TmOI(001) [P4/nmm] on top of SrTa2O6(100) [Pnma], fit 2
functional: r2SCAN+rVV10 with HSE06 band edges
remark: 4f levels left out
valence offset (film less substrate): 1.46 eV
conduction offset (film less substrate): 0.671 eV

InP(111)B [F-43m] on top of BiF3(100) [Pnma]
functional: r2SCAN+rVV10 with HSE06 band edges
valence offset (film less substrate): 3.92 eV

R-3c AlF3(10-14) on Ia-3 AgSbF6(110)
functional: r2SCAN+rVV10 with HSE06 band edges
valence offset (film less substrate): -3.65 eV
conduction offset (film less substrate): 3.76 eV

P63/mmc MoSe2(0001) on F-43m GaAs(100), fit 2
functional: r2SCAN+rVV10 with HSE06 band edges
valence offset (film less substrate): -0.799 eV
conduction offset (film less substrate): -0.703 eV

NaI(100) [Fm-3m] on top of HgCdTe2(001) [P-4m2] [zincblende (100)]
functional: r2SCAN+rVV10 with HSE06 band edges
valence offset (film less substrate): -1.34 eV
conduction offset (film less substrate): 2.70 eV

InOF(101) [Fddd] on top of TaRuSb(110) [F-43m]
functional: r2SCAN+rVV10 with HSE06 band edges
valence offset (film less substrate): -2.99 eV
conduction offset (film less substrate): -1.10 eV

BeF2(10-11) [P3_121] on top of LiI(100) [Fm-3m]
functional: r2SCAN+rVV10 with HSE06 band edges
valence offset (film less substrate): -5.48 eV
conduction offset (film less substrate): 0.626 eV

HfSe3(001) [P2_1/m] on top of Si2N2O(110) [Cmc2_1]
functional: r2SCAN+rVV10 with HSE06 band edges
valence offset (film less substrate): 1.43 eV
conduction offset (film less substrate): -4.39 eV

SnO(001) [P4/nmm] on top of Pb2OClF(010) [Cmme]
functional: r2SCAN+rVV10 with HSE06 band edges
valence offset (film less substrate): 2.76 eV
conduction offset (film less substrate): -0.33 eV

AgCoO2(0001) [P6_3/mmc] on top of Si3N4(10-10) [P6_3/m]
functional: r2SCAN+rVV10 with HSE06 band edges
valence offset (film less substrate): 0.67 eV
conduction offset (film less substrate): -2.33 eV

SrF2(111) [Fm-3m] on top of InSe(0001) [P-6m2]
functional: r2SCAN+rVV10 with HSE06 band edges
valence offset (film less substrate): -3.88 eV
conduction offset (film less substrate): 4.09 eV

SiS2(100) [Ibam] on top of BaMg2Bi2(0001) [P-3m1]
functional: r2SCAN+rVV10 with HSE06 band edges
valence offset (film less substrate): -3.67 eV
conduction offset (film less substrate): -0.37 eV

Ba3MgNb2O9(11-20) [P-3m1] on top of GaAs(110) [F-43m]
functional: r2SCAN+rVV10 with HSE06 band edges
valence offset (film less substrate): -3.56 eV
conduction offset (film less substrate): -0.609 eV

BaSe(100) [Fm-3m] on top of ZrO2(11-1) [P2_1/c]
functional: r2SCAN+rVV10 with HSE06 band edges
valence offset (film less substrate): 2.32 eV
conduction offset (film less substrate): -0.219 eV

NaI(100) [Fm-3m] on top of TiO2(100) [P4_2/mnm]
functional: r2SCAN+rVV10 with HSE06 band edges
valence offset (film less substrate): 1.78 eV
conduction offset (film less substrate): 2.87 eV

AgInSe2(101) [I-42d] on top of K2O(110) [Fm-3m]
functional: r2SCAN+rVV10 with HSE06 band edges
valence offset (film less substrate): 0.119 eV
conduction offset (film less substrate): -2.21 eV

MgTe(11-20) [P6_3mc] on top of HfO2(110) [Fm-3m]
functional: r2SCAN+rVV10 with HSE06 band edges
valence offset (film less substrate): 3.16 eV
conduction offset (film less substrate): 0.84 eV

P42/nmc HfO2(001) on Fm-3m CaS(100)
functional: r2SCAN+rVV10 with HSE06 band edges
valence offset (film less substrate): -2.99 eV
conduction offset (film less substrate): -0.0817 eV

AlAs(100) [F-43m] on top of ZnSnP2(100) [I-42d], fit 2
functional: r2SCAN+rVV10 with dielectric-dependent hybrid r2SCAN band edges
remark: not checked against measurements
valence offset (film less substrate): -0.31 eV
conduction offset (film less substrate): 0.15 eV

Sr3Ti2O7(001) [I4/mmm] on top of SrS2(100) [I4/mcm], fit 2
functional: r2SCAN+rVV10 with HSE06 band edges
valence offset (film less substrate): -1.88 eV
conduction offset (film less substrate): -0.807 eV

F-43m GaAs(110) on P-4m2 AlInAs2(100) [zincblende (110)], fit 3
functional: r2SCAN+rVV10
remark: this method missed its lab check
valence offset (film less substrate): 0.18 eV
conduction offset (film less substrate): -0.03 eV

AlInAs2(001) [P-4m2] [zincblende (100)] on top of CuBr(100) [F-43m], fit 2
functional: r2SCAN+rVV10 with HSE06 band edges
remark: not checked against measurements
valence offset (film less substrate): 0.11 eV
conduction offset (film less substrate): -0.68 eV

CaTe(100) [Fm-3m] on top of CaMg2N2(0001) [P-3m1]
functional: r2SCAN+rVV10 with HSE06 band edges
valence offset (film less substrate): 0.0972 eV
conduction offset (film less substrate): -1.18 eV

Sc2O2S(0001) [P6_3/mmc] on top of TiO2(100) [P4_2/mnm]
functional: r2SCAN+rVV10 with HSE06 band edges
valence offset (film less substrate): 1.17 eV
conduction offset (film less substrate): 1.03 eV